Calculated properties

Crystal & Space group & Method & Result \\
\hline
Li₂NbTaSe₆ & R-3, rhombohedral & PBE & conventional cell volume (hexagonal axes) 664.6 Å³; number of formula units Z 3; volume per atom 22.15 Å³ \\
Na2Sb2O3S3 & R3 & SevenNet-l3i5 (machine-learned potential) & conventional cell volume (hexagonal axes, 30 atoms) 580.7 Å³ \\
VCrB7C & Pm & PBEsol & conventional cell volume (10 atoms) 72.72 Å³ \\
Hg₃Zn₄Se₇ & R3, rhombohedral & HSE06 & conventional cell volume (hexagonal axes, 42 atoms) 1077 Å³ \\